First-principles data

compound	symmetry	functional	unit cell volume [Å³]	number of formula units Z
Rb4BeBr6	Cm, No. 8	r2SCAN+rVV10	783.9	2